First-principles data

| Formula | Symmetry | Theory | Result |
|---|---|---|---|
| GaAl3N2As2 | P3m1, no. 156 | HSE | unit cell volume (8 atoms) 129.6 Å³; volume per atom 16.20 Å³ |
| Hg3ZnSe3Te | R3m, no. 160 | HSE | unit cell volume (hexagonal axes) 699.5 Å³; number of formula units Z 3 |
| Pb3Ta2O8 | R-3m | r2SCAN+rVV10 | unit cell volume (hexagonal axes, 39 atoms) 620.6 Å³; volume per atom 15.91 Å³ |
| intermetallic Mg2Ag9Ga | P4/mmm, no. 123 | r²SCAN | cell volume V (Z = 1) 207.4 Å³; volume per atom 17.28 Å³ |
| MgZnGe2O6 | Pmc21 | rigid-ion Morse (force field) | volume of the conventional unit cell (20 atoms) 186.8 Å³ |
| tantalum iron germanide (Ta6Fe16Ge7) | Fm-3m, no. 225 | r²SCAN | volume of the conventional unit cell (Z = 4) 1543 Å³ |
| AuTlH4 | Cmmm | r2SCAN+rVV10 | volume of the unit cell 154.6 Å³; number of formula units Z 2; volume per atom 12.88 Å³ |
| Na2Mg2CS | Pmm2, no. 25 | GGA-PBEsol | unit cell volume 123.3 Å³; number of formula units Z 1 |
| zinc cadmium mercury sulfide (Zn4CdHgS6) | Pm, no. 6 | Stillinger-Weber (force field) | unit cell volume (12 atoms) 257.9 Å³ |
| intermetallic Th3Au3Pb4 | I-43d, no. 220 | r²SCAN | cell volume 1062 Å³; number of atoms in the cell 40; volume per atom 26.55 Å³ |
| manganese chromium oxide (Mn2CrO6) | P-31m, no. 162 | r²SCAN | unit cell volume (9 atoms) 81.81 Å³ |
| Cs2NpBr4F2 | C2/m | r2SCAN+rVV10 | volume of the unit cell (18 atoms) 581.2 Å³ |
| barium silver vanadium oxide (Ba3AgVO6) | R-3c, no. 167 | PBE+U | conventional cell volume (hexagonal axes, 66 atoms) 1072 Å³ |
| yttrium selenide (Y2Se3) | R-3m, no. 166 | PBE+D3(BJ) | unit cell volume (hexagonal axes, 15 atoms) 412.4 Å³ |
| GaB2P3 | P3m1 | PET-MAD-S 1.6 (machine-learned potential) | unit cell volume (6 atoms) 85.51 Å³ |
| Na3B2H6(BH4) | Pm, no. 6 | r²SCAN | cell volume V 165.0 Å³; number of atoms in the cell 16; volume per atom 10.31 Å³ |